First-principles data

Calculations on La3Sb2Te in P-3m1, trigonal with r2SCAN+rVV10 yield an electric field gradient V_zz at Sb of 1.43 ×10²¹ V/m², a quadrupole asymmetry parameter for antimony of 0.00, a Sb quadrupolar coupling magnitude of 18.8 MHz, a highest nuclear quadrupole resonance frequency of antimony of 5.65 MHz, an electric field gradient V_zz at Te of -2.18 ×10²¹ V/m² and a quadrupole asymmetry parameter for tellurium of 0.00. With DFT-r2SCAN, we obtain for K2W3O9(TeO3) in P21/c an electric field gradient V_zz at Te of -44.8 ×10²¹ V/m² and a quadrupole asymmetry parameter for tellurium of 0.16.